Computed values

| compound | symmetry | functional | unit-cell volume [Å³] | number of atoms in the cell |
|---|---|---|---|---|
| orthorhombic Pd5Ag3 | Cmmm | GGA-PBEsol | 244.1 | 16 |